- β-BFO (No. 62): DFT-PBEsol (remark: not the ground state; doubtful) volume of the unit cell 227.6 Å³, number of atoms in the cell 20